Simulation summary

| formula | space group | case | method | metastable E(0/-) - E_VBM [eV] | metastable E(-/2-) - E_VBM [eV] |
|---|---|---|---|---|---|
| β-gallium oxide | C2/m | oxygen self-interstitial (O_i) | r²SCAN | 2.43 | 2.25 |